First-principles data

Q: What does MACE-MPA-0 (machine-learned potential) give for CaSiTeO6 [P-6c2]?
A: The K0 is 115 GPa.

Q: What does r²SCAN give for Fe2Ni3Rh3 [Pmmm]?
A: The K0 is 220 GPa.